First-principles data

MgMoN$_{2}$ (P6$_{3}$mc)
functional: PET-OMAD-S (machine-learned potential)
volume of the unit cell (Z = 2): 85.86 Å³

MgP4 (P21/c)
functional: r2SCANh
volume of the unit cell (Z = 2): 196.5 Å³

CuGa$_{2}$AsTe$_{2}$ (Cm)
functional: r2SCAN+rVV10
volume of the unit cell: 305.6 Å³
number of atoms in the cell: 12

GeSi$_{13}$ (R3)
functional: LDA
volume of the unit cell (hexagonal axes, 42 atoms): 827.6 Å³

EuHg (Pm$\bar{3}$m)
functional: HSE06
volume of the unit cell: 61.68 Å³
number of formula units Z: 1

Cu$_{2}$In (Cmcm)
functional: PBEsol
volume of the unit cell: 176.5 Å³
number of atoms in the cell: 12

SrBaO$_{4}$ (C2/m)
functional: PET-MAD-S 1.6 (machine-learned potential)
volume of the unit cell: 182.4 Å³
number of formula units Z: 2

PmBN$_{2}$ (R$\bar{3}$c)
functional: r2SCAN
volume of the unit cell (hexagonal axes, 72 atoms): 866.9 Å³
volume per atom: 12.04 Å³

ordered ZnS$_{0.5}$Se$_{0.5}$ (P$\bar{4}$m2)
functional: r2SCAN
volume of the unit cell: 83.87 Å³
number of atoms in the cell: 4
volume per atom: 20.97 Å³

GeSiC$_{2}$ (R3m)
functional: MACE-MPA-0 (machine-learned potential)
volume of the unit cell (hexagonal axes): 143.2 Å³
number of formula units Z: 3

SrPt$_{3}$Ga$_{2}$ (P6/mmm)
functional: HSE12+SOC
volume of the unit cell: 109.6 Å³
number of formula units Z: 1
volume per atom: 18.26 Å³

Ir$_{2}$Pd$_{3}$ (Immm)
functional: MACE-MPA-0 (machine-learned potential)
volume of the unit cell: 148.0 Å³
number of atoms in the cell: 10

CoNiAu$_{2}$Sn$_{8}$ (Pmmm)
functional: r2SCAN
volume of the unit cell (Z = 1): 269.1 Å³

Ti$_{2}$MoN$_{4}$ (Cmmm)
functional: r2SCAN
volume of the unit cell (14 atoms): 148.0 Å³
volume per atom: 10.57 Å³

Mo (Pm$\bar{3}$n)
functional: MEAM (force field)
volume of the unit cell: 126.5 Å³
number of atoms in the cell: 8
volume per atom: 15.81 Å³

Y$_{4}$MgSe$_{3}$S$_{4}$ (Cm)
functional: r2SCAN
volume of the unit cell: 625.4 Å³
number of formula units Z: 2

Ti$_{5}$Al$_{2}$C$_{3}$ MAX phase
functional: PET-OMAD-S (machine-learned potential)
volume of the unit cell (hexagonal axes, Z = 3): 387.1 Å³

WMoS2Te2 (P-6m2)
functional: r2SCAN+rVV10
volume of the unit cell: 129.2 Å³
number of formula units Z: 1

Ni$_{14}$PtZn (Amm2)
functional: r2SCAN
volume of the unit cell: 353.6 Å³
number of formula units Z: 2

ZrVZn$_{4}$ (F$\bar{4}$3m)
functional: r2SCAN
volume of the unit cell: 367.2 Å³
number of formula units Z: 4

RuRh$_{2}$Ge$_{2}$ (P3m1)
functional: r2SCAN
volume of the unit cell (Z = 1): 74.85 Å³

HfNbIr3Zn (P4/nmm)
functional: r2SCAN
volume of the unit cell: 186.8 Å³
number of atoms in the cell: 12

Pd$_{2}$AsTe$_{3}$ (P$\bar{3}$m1)
functional: SG4
volume of the unit cell (Z = 2): 264.8 Å³

RbBTiO$_{4}$ (F$\bar{4}$3m)
functional: SCAN
volume of the unit cell: 429.5 Å³
number of formula units Z: 4
volume per atom: 15.34 Å³